compound & space group & system & theory & remark & result \\
\hline
SrCrO4 & I41/a & electrons & HSE06 with spin–orbit coupling & - & Seebeck coefficient at 900 K (doping 1e+18 per cm³) -814 μV/K; Seebeck coefficient at 900 K (doping 1e+19 per cm³) -615 μV/K; Seebeck coefficient at 900 K (doping 1e+20 per cm³) -418 μV/K; Seebeck coefficient at 900 K (doping 1e+21 per cm³) -227 μV/K \\
MgZnSe2 & P3m1 & holes & r²SCAN with spin–orbit coupling & - & Seebeck coefficient at 900 K (doping 1e+18 per cm³) 700 μV/K; Seebeck coefficient at 900 K (doping 1e+19 per cm³) 503 μV/K; Seebeck coefficient at 900 K (doping 1e+20 per cm³) 308 μV/K; Seebeck coefficient at 900 K (doping 1e+21 per cm³) 140 μV/K \\
TaSe3 & P21/m & electrons & r²SCAN with spin–orbit coupling & The undoped crystal's own electrons and holes change the coefficient by 10 μV/K or more up to 10²⁰ per cm³ at 300 K, up to 10²⁰ at 600 K and up to 10²¹ at 900 K, and the second set's often at heavier doping and lower temperature too. Those values, of which some even have their sign reversed, hang on the overlap, and on giving electrons and holes the same relaxation time. r2SCAN can close a real gap. HSE06 gives these bands no gap & Seebeck coefficient at 900 K (doping 1e+18 per cm³) 15 μV/K; Seebeck coefficient at 900 K (doping 1e+19 per cm³) 14 μV/K; Seebeck coefficient at 900 K (doping 1e+20 per cm³) 7 μV/K; Seebeck coefficient at 900 K (doping 1e+21 per cm³) -31 μV/K \\
Ga2SeS2 & Imm2, orthorhombic & valence-band holes & r²SCAN with spin–orbit coupling & The undoped crystal's own electrons and holes change the coefficient by 10 μV/K or more up to 10¹⁸ per cm³ at 900 K, and the second set's often at heavier doping and lower temperature too. Those values hang on the gap, and on giving electrons and holes the same relaxation time. r2SCAN usually makes a gap too narrow. HSE06 gives these bands a gap of 1.66 eV & Seebeck coefficient at 900 K (doping 1e+18 per cm³) 686 μV/K; Seebeck coefficient at 900 K (doping 1e+19 per cm³) 504 μV/K; Seebeck coefficient at 900 K (doping 1e+20 per cm³) 308 μV/K; Seebeck coefficient at 900 K (doping 1e+21 per cm³) 125 μV/K \\
Sr(ClO4)2·4H2O & P-1, triclinic & mobile electrons & r²SCAN with spin–orbit coupling & - & Seebeck coefficient at 900 K (doping 1e+18 per cm³) -565 μV/K; Seebeck coefficient at 900 K (doping 1e+19 per cm³) -368 μV/K; Seebeck coefficient at 900 K (doping 1e+20 per cm³) -182 μV/K \\
Ba4PtO6 & R-3c & holes & HSE06 with spin–orbit coupling & - & Seebeck coefficient at 900 K (doping 1e+18 per cm³) 750 μV/K; Seebeck coefficient at 900 K (doping 1e+19 per cm³) 552 μV/K; Seebeck coefficient at 900 K (doping 1e+20 per cm³) 355 μV/K; Seebeck coefficient at 900 K (doping 1e+21 per cm³) 168 μV/K \\
layered monoclinic GeSe2 & - & valence-band holes & r²SCAN with spin–orbit coupling & - & Seebeck coefficient at 900 K (doping 1e+18 per cm³) 707 μV/K; Seebeck coefficient at 900 K (doping 1e+19 per cm³) 508 μV/K; Seebeck coefficient at 900 K (doping 1e+20 per cm³) 310 μV/K; Seebeck coefficient at 900 K (doping 1e+21 per cm³) 114 μV/K \\
Ca2NI & P63/mmc, hexagonal & valence-band holes & r²SCAN with spin–orbit coupling & - & Seebeck coefficient at 900 K (doping 1e+18 per cm³) 841 μV/K; Seebeck coefficient at 900 K (doping 1e+19 per cm³) 643 μV/K; Seebeck coefficient at 900 K (doping 1e+20 per cm³) 447 μV/K; Seebeck coefficient at 900 K (doping 1e+21 per cm³) 267 μV/K \\
Lu3TaO7 & P-1 & holes & r²SCAN with spin–orbit coupling & - & Seebeck coefficient at 900 K (doping 1e+18 per cm³) 800 μV/K; Seebeck coefficient at 900 K (doping 1e+19 per cm³) 602 μV/K; Seebeck coefficient at 900 K (doping 1e+20 per cm³) 404 μV/K; Seebeck coefficient at 900 K (doping 1e+21 per cm³) 207 μV/K \\
ZrP2 & Pnma, orthorhombic & valence-band holes & r²SCAN with spin–orbit coupling & The undoped crystal's own electrons and holes change the coefficient by 10 μV/K or more up to 10²¹ per cm³ at 300 K, up to 10²¹ at 600 K and up to 10²¹ at 900 K, and the second set's often at heavier doping and lower temperature too. Those values, of which some even have their sign reversed, hang on the overlap, and on giving electrons and holes the same relaxation time. r2SCAN can close a real gap. HSE06 gives these bands no gap & Seebeck coefficient at 900 K (doping 1e+18 per cm³) -14 μV/K; Seebeck coefficient at 900 K (doping 1e+19 per cm³) -14 μV/K; Seebeck coefficient at 900 K (doping 1e+20 per cm³) -13 μV/K; Seebeck coefficient at 900 K (doping 1e+21 per cm³) 2 μV/K \\
YAs3O9 & Cc & electrons & r²SCAN with spin–orbit coupling & - & Seebeck coefficient at 900 K (doping 1e+18 per cm³) -578 μV/K; Seebeck coefficient at 900 K (doping 1e+19 per cm³) -381 μV/K; Seebeck coefficient at 900 K (doping 1e+20 per cm³) -193 μV/K \\
monoclinic LiVO3 & C2/c & electrons & r²SCAN with spin–orbit coupling & The electrons are so heavy that they may hop rather than move in bands, which the calculation assumes & Seebeck coefficient at 900 K (doping 1e+18 per cm³) -858 μV/K; Seebeck coefficient at 900 K (doping 1e+19 per cm³) -660 μV/K; Seebeck coefficient at 900 K (doping 1e+20 per cm³) -462 μV/K; Seebeck coefficient at 900 K (doping 1e+21 per cm³) -266 μV/K \\
CdGaPS & R3m & holes & HSE06 with spin–orbit coupling & - & Seebeck coefficient at 900 K (doping 1e+18 per cm³) 660 μV/K; Seebeck coefficient at 900 K (doping 1e+19 per cm³) 462 μV/K; Seebeck coefficient at 900 K (doping 1e+20 per cm³) 270 μV/K; Seebeck coefficient at 900 K (doping 1e+21 per cm³) 116 μV/K \\
Sb4Se3 & R-3m & holes & r²SCAN with spin–orbit coupling & The undoped crystal's own electrons and holes change the coefficient by 10 μV/K or more up to 10¹⁹ per cm³ at 300 K, up to 10²⁰ at 600 K and up to 10²⁰ at 900 K, and the second set's often at heavier doping and lower temperature too. Those values, of which some even have their sign reversed, hang on the gap, and on giving electrons and holes the same relaxation time. r2SCAN usually makes a gap too narrow. HSE06 gives these bands a gap of 0.04 eV & Seebeck coefficient at 900 K (doping 1e+19 per cm³) 13 μV/K; Seebeck coefficient at 900 K (doping 1e+20 per cm³) 94 μV/K; Seebeck coefficient at 900 K (doping 1e+21 per cm³) 52 μV/K \\
SrHgO2 & R-3m, rhombohedral & mobile electrons & HSE06 with spin–orbit coupling & - & Seebeck coefficient at 900 K (doping 1e+18 per cm³) -757 μV/K; Seebeck coefficient at 900 K (doping 1e+19 per cm³) -559 μV/K; Seebeck coefficient at 900 K (doping 1e+20 per cm³) -362 μV/K; Seebeck coefficient at 900 K (doping 1e+21 per cm³) -174 μV/K \\
CaBi2PdO6 & R3 & electrons & r²SCAN with spin–orbit coupling & The undoped crystal's own electrons and holes change the coefficient by 10 μV/K or more up to 10¹⁸ per cm³ at 900 K, and the second set's often at heavier doping and lower temperature too. Those values hang on the gap, and on giving electrons and holes the same relaxation time. r2SCAN usually makes a gap too narrow. HSE06 gives these bands a gap of 2.23 eV & Seebeck coefficient at 900 K (doping 1e+18 per cm³) -720 μV/K; Seebeck coefficient at 900 K (doping 1e+19 per cm³) -541 μV/K; Seebeck coefficient at 900 K (doping 1e+20 per cm³) -344 μV/K; Seebeck coefficient at 900 K (doping 1e+21 per cm³) -153 μV/K \\
InBF4 & Pnma, orthorhombic & valence-band holes & r²SCAN with spin–orbit coupling & The holes are so heavy that they may hop rather than move in bands, which the calculation assumes & Seebeck coefficient at 900 K (doping 1e+18 per cm³) 896 μV/K; Seebeck coefficient at 900 K (doping 1e+19 per cm³) 697 μV/K; Seebeck coefficient at 900 K (doping 1e+20 per cm³) 499 μV/K; Seebeck coefficient at 900 K (doping 1e+21 per cm³) 299 μV/K \\
Rb2SnCl6 & Fm-3m, cubic & valence-band holes & r²SCAN with spin–orbit coupling & - & Seebeck coefficient at 900 K (doping 1e+18 per cm³) 826 μV/K; Seebeck coefficient at 900 K (doping 1e+19 per cm³) 628 μV/K; Seebeck coefficient at 900 K (doping 1e+20 per cm³) 430 μV/K; Seebeck coefficient at 900 K (doping 1e+21 per cm³) 232 μV/K \\
BaAl2O(BO3)2 & R32 & electrons & r²SCAN with spin–orbit coupling & - & Seebeck coefficient at 900 K (doping 1e+18 per cm³) -558 μV/K; Seebeck coefficient at 900 K (doping 1e+19 per cm³) -361 μV/K; Seebeck coefficient at 900 K (doping 1e+20 per cm³) -175 μV/K \\
YZnSn & P63/mmc, hexagonal & valence-band holes & r²SCAN with spin–orbit coupling & The undoped crystal's own electrons and holes change the coefficient by 10 μV/K or more up to 10²¹ per cm³ at 300 K, up to 10²¹ at 600 K and up to 10²¹ at 900 K, and the second set's often at heavier doping and lower temperature too. Those values, of which some even have their sign reversed, hang on the overlap, and on giving electrons and holes the same relaxation time. r2SCAN can close a real gap. HSE06 gives these bands no gap & Seebeck coefficient at 900 K (doping 1e+18 per cm³) -27 μV/K; Seebeck coefficient at 900 K (doping 1e+19 per cm³) -27 μV/K; Seebeck coefficient at 900 K (doping 1e+20 per cm³) -26 μV/K; Seebeck coefficient at 900 K (doping 1e+21 per cm³) -9 μV/K \\
Sn3GeTe4 & R3m & holes & HSE06 with spin–orbit coupling & - & Seebeck coefficient at 900 K (doping 1e+18 per cm³) 121 μV/K; Seebeck coefficient at 900 K (doping 1e+19 per cm³) 234 μV/K; Seebeck coefficient at 900 K (doping 1e+20 per cm³) 215 μV/K; Seebeck coefficient at 900 K (doping 1e+21 per cm³) 89 μV/K \\
Bi2O3 & Pbcn, orthorhombic & valence-band holes & HSE06 with spin–orbit coupling & - & Seebeck coefficient at 900 K (doping 1e+18 per cm³) 750 μV/K; Seebeck coefficient at 900 K (doping 1e+19 per cm³) 552 μV/K; Seebeck coefficient at 900 K (doping 1e+20 per cm³) 354 μV/K; Seebeck coefficient at 900 K (doping 1e+21 per cm³) 161 μV/K \\
ThAl4C4 & I4/m, tetragonal & mobile electrons & r²SCAN with spin–orbit coupling & The undoped crystal's own electrons and holes change the coefficient by 10 μV/K or more up to 10¹⁹ per cm³ at 300 K, up to 10²⁰ at 600 K and up to 10²⁰ at 900 K, and the second set's often at heavier doping and lower temperature too. Those values hang on the gap, and on giving electrons and holes the same relaxation time. r2SCAN usually makes a gap too narrow. HSE06 gives these bands a gap of 0.35 eV & Seebeck coefficient at 900 K (doping 1e+18 per cm³) -58 μV/K; Seebeck coefficient at 900 K (doping 1e+19 per cm³) -67 μV/K; Seebeck coefficient at 900 K (doping 1e+20 per cm³) -132 μV/K; Seebeck coefficient at 900 K (doping 1e+21 per cm³) -78 μV/K \\
BiSbTe3 & P2/m, monoclinic & mobile electrons & HSE06 with spin–orbit coupling & - & Seebeck coefficient at 900 K (doping 1e+20 per cm³) -99 μV/K \\
cubic Mg2Sn & - & mobile electrons & HSE06 with spin–orbit coupling & - & Seebeck coefficient at 900 K (doping 1e+18 per cm³) -52 μV/K; Seebeck coefficient at 900 K (doping 1e+19 per cm³) -70 μV/K; Seebeck coefficient at 900 K (doping 1e+20 per cm³) -166 μV/K; Seebeck coefficient at 900 K (doping 1e+21 per cm³) -106 μV/K \\
Y2MgPdO6 & P21/c, monoclinic & mobile electrons & r²SCAN with spin–orbit coupling & - & Seebeck coefficient at 900 K (doping 1e+18 per cm³) -816 μV/K; Seebeck coefficient at 900 K (doping 1e+19 per cm³) -618 μV/K; Seebeck coefficient at 900 K (doping 1e+20 per cm³) -419 μV/K; Seebeck coefficient at 900 K (doping 1e+21 per cm³) -222 μV/K \\
Y2ZnS4 & Pnma, orthorhombic & valence-band holes & HSE06 with spin–orbit coupling & - & Seebeck coefficient at 900 K (doping 1e+18 per cm³) 679 μV/K; Seebeck coefficient at 900 K (doping 1e+19 per cm³) 481 μV/K; Seebeck coefficient at 900 K (doping 1e+20 per cm³) 288 μV/K; Seebeck coefficient at 900 K (doping 1e+21 per cm³) 117 μV/K \\
LaAgOS & P4/nmm, tetragonal & mobile electrons & HSE06 with spin–orbit coupling & - & Seebeck coefficient at 900 K (doping 1e+18 per cm³) -516 μV/K; Seebeck coefficient at 900 K (doping 1e+19 per cm³) -320 μV/K; Seebeck coefficient at 900 K (doping 1e+20 per cm³) -144 μV/K \\
CaPtTeO6 & P312, trigonal & valence-band holes & HSE06 with spin–orbit coupling & The holes are so heavy that they may hop rather than move in bands, which the calculation assumes & Seebeck coefficient at 900 K (doping 1e+18 per cm³) 856 μV/K; Seebeck coefficient at 900 K (doping 1e+19 per cm³) 658 μV/K; Seebeck coefficient at 900 K (doping 1e+20 per cm³) 459 μV/K; Seebeck coefficient at 900 K (doping 1e+21 per cm³) 259 μV/K \\
LiMg2Tl & Fm-3m, cubic & mobile electrons & r²SCAN with spin–orbit coupling & The undoped crystal's own electrons and holes change the coefficient by 10 μV/K or more up to 10²¹ per cm³ at 300 K, up to 10²¹ at 600 K and up to 10²¹ at 900 K, and the second set's often at heavier doping and lower temperature too. Those values hang on the overlap, and on giving electrons and holes the same relaxation time. r2SCAN can close a real gap. HSE06 gives these bands no gap & Seebeck coefficient at 900 K (doping 1e+18 per cm³) -12 μV/K; Seebeck coefficient at 900 K (doping 1e+19 per cm³) -12 μV/K; Seebeck coefficient at 900 K (doping 1e+20 per cm³) -13 μV/K; Seebeck coefficient at 900 K (doping 1e+21 per cm³) -21 μV/K \\
KNaS2O7 & P-1 & holes & HSE06 with spin–orbit coupling & The holes are so heavy that they may hop rather than move in bands, which the calculation assumes & Seebeck coefficient at 900 K (doping 1e+18 per cm³) 861 μV/K; Seebeck coefficient at 900 K (doping 1e+19 per cm³) 663 μV/K; Seebeck coefficient at 900 K (doping 1e+20 per cm³) 464 μV/K; Seebeck coefficient at 900 K (doping 1e+21 per cm³) 264 μV/K \\
ordered MgTe0.5S0.5 & R3m, rhombohedral & mobile electrons & HSE06 with spin–orbit coupling & - & Seebeck coefficient at 900 K (doping 1e+18 per cm³) -462 μV/K; Seebeck coefficient at 900 K (doping 1e+19 per cm³) -269 μV/K; Seebeck coefficient at 900 K (doping 1e+20 per cm³) -108 μV/K \\